Calculated properties

According to r2SCAN meta-GGA, Nb3GaSi [Cmmm] has a net moment of 0.00 μB/formula unit.
According to r2SCAN meta-GGA, tetragonal VFe₄Pd₁₅ [P4/mmm] has a total spin moment of 19.30 μB per formula unit.